Crystal  Space group  Method  Computed band gap [eV]
tetragonal SrCu3Si  P4/nmm  r2SCAN  0.00
trigonal BaMnP2Se8  P-3  HSE06  0.00